formula & symmetry & method & result \\
\hline
orthorhombic TaSnTi2O8 & Cmmm, orthorhombic & r2SCAN+U & Ti 3d orbital occupancy per atom 1.9; centroid of the occupied Ti 3d PDOS (E_VBM = 0) -4.69 eV; Sn 5s orbital occupancy per atom 0.6; centroid of the occupied Sn 5s PDOS (E_VBM = 0) -9.08 eV; Sn 5p orbital occupancy per atom 0.8; centroid of the occupied Sn 5p PDOS (E_VBM = 0) -6.83 eV \\
orthorhombic Al3GaFe4 & Pmmm, orthorhombic & r2SCAN & Fe 3d orbital occupancy per atom 6.8; occupied Fe 3d band center relative to the Fermi level -2.83 eV; Ga 4s orbital occupancy per atom 1.1; occupied Ga 4s band center relative to the Fermi level -7.90 eV; Ga 4p orbital occupancy per atom 2.6; occupied Ga 4p band center relative to the Fermi level -4.37 eV \\
tetragonal YCsS4 & P4/nbm, tetragonal & r2SCAN+rVV10 & Cs 5p orbital occupancy per atom 6.0; centroid of the occupied Cs 5p PDOS (E_VBM = 0) -9.02 eV; Y 4d orbital occupancy per atom 1.8; S 3p orbital occupancy per atom 4.5; centroid of the occupied S 3p PDOS (E_VBM = 0) -3.47 eV \\
orthorhombic bismuth(III) selenide & - & r2SCAN+rVV10 & Bi 6s orbital occupancy per atom 1.9; centroid of the occupied Bi 6s PDOS (E_VBM = 0) -10.18 eV; Bi 6p orbital occupancy per atom 2.3; Se 4p orbital occupancy per atom 4.5; centroid of the occupied Se 4p PDOS (E_VBM = 0) -2.04 eV \\
monoclinic SrTiF6·2H2O & P21/c, monoclinic & r2SCAN & F 2p orbital occupancy per atom 5.6; centroid of the occupied F 2p PDOS (E_VBM = 0) -1.94 eV \\
K5BiO5 & C2 & r2SCAN & O 2p orbital occupancy per atom 5.1; centroid of the occupied O 2p PDOS (E_VBM = 0) -1.01 eV \\
monoclinic Pu3LiK4O8 & C2/m, monoclinic & r2SCAN+U & O 2p orbital occupancy per atom 4.9; occupied O 2p band center relative to the Fermi level -3.98 eV \\
monoclinic AlGaAu2 & P21/c, monoclinic & r2SCAN & Au 5d orbital occupancy per atom 9.6; occupied Au 5d band center relative to the Fermi level -5.41 eV; Ga 4s orbital occupancy per atom 1.4; occupied Ga 4s band center relative to the Fermi level -5.97 eV; Ga 4p orbital occupancy per atom 2.0; occupied Ga 4p band center relative to the Fermi level -3.62 eV \\
rhombohedral CdAl3B4O12 & R32, rhombohedral & r2SCAN & O 2p orbital occupancy per atom 5.0; occupied O 2p band center relative to the Fermi level -3.02 eV \\
orthorhombic Au2Pd3Ge & Cmmm, orthorhombic & r2SCAN & Ge 4p orbital occupancy per atom 2.7; occupied Ge 4p band center relative to the Fermi level -4.62 eV \\
C12H17PS & P1 & r2SCAN+rVV10 & C 2p orbital occupancy per atom 3.2; H 1s orbital occupancy per atom 0.7; centroid of the occupied H 1s PDOS (E_VBM = 0) -5.24 eV; P 3p orbital occupancy per atom 2.7; S 3p orbital occupancy per atom 4.7; centroid of the occupied S 3p PDOS (E_VBM = 0) -0.93 eV \\
argyrodite-type TiAg8S6 & - & r2SCAN & Ag 4d orbital occupancy per atom 9.8; centroid of the occupied Ag 4d PDOS (E_VBM = 0) -3.44 eV; Ti 3d orbital occupancy per atom 2.7; centroid of the occupied Ti 3d PDOS (E_VBM = 0) -2.56 eV; S 3p orbital occupancy per atom 4.9; centroid of the occupied S 3p PDOS (E_VBM = 0) -2.93 eV \\